Computed values

DFT (r2SCAN) run on In4IrLa3 (I4/mcm) finished: bulk modulus B = 61 GPa
r²SCAN, against HSE06's band edges run on Ba2GaO6Ta (Fm-3m), substitutional potassium on the barium site (KBa) finished: dopant acceptor level above the VBM = 0.55 eV, deepest defect energy level (above the VBM or below the CBM, whichever is closer) = 0.55 eV
PET-MAD-S 1.6+D3(BJ) (machine-learned potential) run on Ba2FHI2 (P-4m2) finished: elastic constant C44 = 19.98 GPa, Poisson's ratio (Voigt–Reuss–Hill average) = 0.262, polycrystalline P-wave velocity = 3.173 km/s, S-wave velocity of the polycrystalline material = 1.801 km/s, Debye temperature from elastic constants = 195.4 K
hybrid DFT (HSE06) run on Li2Al2SiO6 (C222) finished: atomic volume = 12.5 Å³ per atom
HSE06+BSE run on CaCl4Sn (C2/m) finished: EB of the lowest-lying direct exciton = 0.720 eV, real part of the complex refractive index at 589 nm with excitonic effects = 2.172
DFT (r2SCAN) run on Rh3SbSr2 (P63/mmc) finished: hyperbolic bandwidth = 0.00 eV, mean imaginary part of the interband dielectric function from 800 to 2500 nm = 37
hybrid DFT (HSE06) run on KO3V(1 2 0) (Pbcm), O-terminated, with O and O beneath, from the bulk band edges finished: surface ionization potential = 8.53 eV
r²SCAN+U run on FeMo2O8Pb (C2/m) finished: energy above the hull (EAH) = 62 meV per atom, mass per unit volume = 4.99 g/cm^3, formation energy with SOC = -1.778 eV/atom
r²SCAN with spin–orbit coupling run on Al2CaSe4 (Cccm), n-type carriers finished: Seebeck coefficient (1e+18 cm⁻³ doping, 300 K) = -512 μV/K, Seebeck coefficient (1e+19 cm⁻³ doping, 300 K) = -319 μV/K, Seebeck coefficient (1e+20 cm⁻³ doping, 300 K) = -165 μV/K, Seebeck coefficient (1e+21 cm⁻³ doping, 300 K) = -70 μV/K
r²SCAN+rVV10 run on a-Te0.61Se0.15Sb0.14Si0.1 (remark: a learned potential made the glass) finished: harmonic phonon specific heat at 500 K = 0.224 J/g·K, harmonic phonon specific heat at 600 K = 0.225 J/g·K
r²SCAN+U run on F6InVZn (C2) finished: C11 = 75.7 GPa, C12 = 46.1 GPa, C13 = 25.3 GPa, C22 = 75.5 GPa, C23 = 25.2 GPa, C33 = 36.6 GPa
DFT (r2SCAN) run on RbNaBiF6 (P-31c) finished: average partial charge on rubidium by Bader partitioning = 0.94 e, average partial charge on sodium by Bader partitioning = 0.91 e, average partial charge on bismuth by Bader partitioning = 2.53 e, average partial charge on fluorine by Bader partitioning = -0.73 e
hybrid DFT (HSE06) run on O3W (Im-3) (remark: doubtful) finished: theoretical E_gap = 1.73 eV; vs measured: O3W (P21/c): band gap = 2.62 eV
hybrid DFT (HSE06) run on LaZrPd2 (P4/mmm) finished: theoretical E_gap = 0.00 eV
hybrid DFT (HSE06) run on diamond cubic Si (Fd-3m), fluorine–sulfur defect pair (F_i–S_Si) finished: charge-state transition level (+/0) referenced to the VBM = 1.08 eV, charge-state transition level (+/0) under the CBM = 0.07 eV
DFT (r2SCAN) run on BaGa2MgRu (P4/mmm) finished: EFG Vzz (Ga) = -19.3 ×10²¹ V/m², ηQ(Ga) = 0.37, magnitude of e²qQ/h at the Ga site = 79.9 MHz, maximum gallium nuclear quadrupole resonance (NQR) frequency = 40.8 MHz
DFT (r2SCAN) run on C3Hf2Nb2 (C2/m) finished: C44 = 153 GPa, C55 = 129 GPa, C66 = 169 GPa, C15 = 36.5 GPa, C25 = -9.2 GPa, C35 = 21.6 GPa
DFT (r2SCAN) run on Ga3PtRh (Immm) finished: C44 = 39.2 GPa, C55 = 82.0 GPa, C66 = 40.1 GPa
r²SCAN+U run on CsNaUCl6 (P-31c) finished: splitting between the top valence band and the next same-spin band = 0.00 eV, ΔE to VB top of opposite spin = 1.56 eV
DFT (r2SCAN) run on ZnIn5 (P-6m2) finished: D(EF) = 0.43 per eV per atom
hybrid DFT (HSE06) run on Ba2Cu4O8Tm (Cmmm) (remark: 4f levels left out) finished: theoretical E_gap = 0.00 eV
DFT (r2SCAN) run on Ag6BaCa5 (Cmmm) finished: mean atoms-in-molecules (AIM) basin volume for Ba = 28.2 Å3, mean atoms-in-molecules (AIM) basin volume for Ca = 15.5 Å3, mean atoms-in-molecules (AIM) basin volume for Ag = 35.4 Å3
DFT (r2SCAN) run on NbO5Ta (Pm), +1.6% equibiaxial strain in (001) finished: theoretical minimum direct band gap = 2.519 eV
r²SCAN+U run on F8VYb2 (P-1) finished: nearest-neighbour bond length d(V–F) = 1.88 Å, nearest-neighbour bond length d(Yb–F) = 2.20 Å
r²SCAN with HSE06 band edges run on diamond-cubic Ge (Fd-3m), substitutional aluminum (AlGe), growth conditions giving the lowest defect formation energy finished: defect formation energy ΔHD,q (q = 0, EF = EV) = 0.32 eV, defect formation energy ΔHD,q (q = -1, EF = EV) = 0.34 eV
WC run on Au6InO8 (Fm-3m) finished: D(E) averaged from about 0.4 eV below to about 0.4 eV above EF = 0.434 states/eV per atom
DFT (r2SCAN) run on Sn4Sr3 (Cmcm) finished: D(EF) = 0.43 per eV per atom
DD-r²SCANH run on CuO2Tm (R-3m) (remark: 4f levels left out) finished: theoretical E_gap = 4.58 eV
DFT (r2SCAN) run on Mn3Sn2 (R-3m) finished: plasma energy = 1.84 eV, root-mean-square Fermi velocity = 1.93 ×10⁵ m/s, resistivity–mean free path product (ρλ) = 30.8 ×10⁻¹⁶ Ω m², lowest plasma frequency ωp = 1.79 eV, plasma frequency along the direction where it is highest = 1.86 eV, ρλ product along the best axis = 29.7 ×10⁻¹⁶ Ω m²
hybrid DFT (HSE06) run on C12H8Br2N2O2Os (Pc) finished: theoretical E_gap = 2.84 eV
r²SCAN+rVV10 run on BaBi2PdPt (P21/m) finished: formation energy from the elements = -0.71 eV/atom
r²SCAN+rVV10 run on HfTe4Cl6 (P-1) finished: EFG Vzz (Hf) = -9.86 ×10²¹ V/m², ηQ(Hf) = 0.13, magnitude of e²qQ/h at the Hf site = 803 MHz, maximum hafnium nuclear quadrupole resonance (NQR) frequency = 172 MHz